Computed values

When Hg2BeTe3 (mercury beryllium telluride) (space group Cmc2_1, orthorhombic) is calculated with AMSET without the carriers' screening of phonons (r²SCAN's bands fitted to HSE06's, with spin-orbit coupling), the maximum n-type power factor along the best axis at 600 K (AMSET) is 4.7 μW/(cm K²), the AMSET n-type conductivity at 600 K for n = 10¹⁹ cm⁻³ is 287 S/cm and the μ_e (n = 10¹⁹ cm⁻³, 600 K, AMSET) is 179 cm² V⁻¹ s⁻¹.